According to r2SCAN+rVV10, NaHgAs (P2_1/m) has a volume of 25.9 Å³ per atom. At the PET-OMat-S (machine-learned potential) level, CdHg2ZnS4 (Cm) (-1% uniaxial strain parallel to [100]) shows a volume of 24.8 Å³ per atom.